Y2CeTl3Te6 (space group No. 12) by DFT-HSE06 -> computed VBM–CBM gap 1.12 eV
Sc2SnSe4 (space group C2/m) by r²SCAN+SOC -> computed VBM–CBM gap 0.34 eV
SnGaCsS4 (space group No. 11) by DFT-HSE06 -> computed VBM–CBM gap 2.92 eV; vs experiment: SnGaCsS4 (β, cubic, Pa-3): band gap = 3.0 eV
C14H12F2N6O2S (space group No. 2) by DFT-HSE06 -> computed VBM–CBM gap 3.78 eV
WAc3O7 (space group No. 63) by DFT-HSE06 -> computed VBM–CBM gap 1.38 eV
PtNa2Te2 (space group No. 36) by DFT-PBEsol -> computed VBM–CBM gap 0.67 eV
B2PAs(110) (space group No. 122), 8.2 Å slab by HISS -> computed VBM–CBM gap 1.71 eV
CBTS (space group No. 40) by r²SCAN+rVV10 -> computed VBM–CBM gap 1.07 eV; vs experiment: BaCu2SnS4 (P31): band gap = 2.05 eV
Gd3Si2S8Br (space group No. 15) by DFT-HSE06 -> computed VBM–CBM gap 3.47 eV
Al4Mg3C4S (space group No. 194) by DFT-HSE06 -> computed VBM–CBM gap 1.64 eV
InPd (space group No. 221), uniaxially strained by +1.5% along [111] by DFT-HSE06 -> computed VBM–CBM gap 0.00 eV; vs experiment: unstrained InPd (B2, Pm-3m): band gap = 0 eV (a metal, no gap)
Bi7PS12 (space group No. 6) by GW (G₀W₀@PBEsol) -> computed VBM–CBM gap 1.18 eV